Calculated properties

* KNa2AsO4 (space group I-42m): DFT (r2SCAN) E_hull 0.0 meV per atom, energy of cohesion 4.04 eV atom⁻¹, crystal density 3.13 g/cm^3
* Sc2IrNi3 (space group R-3m): SOGGA11 DOS within ~0.2 eV of EF 1.046 states/eV per atom
* Cd2BeTe3 (space group P61): r²SCAN+rVV10 magnetization M 0.00 μ_B/atom
* FeGaTeO6 (space group P-31c): r²SCAN + SOC MAE density -0.32 MJ/m³, magnetic anisotropy ΔE -0.19 meV per magnetic atom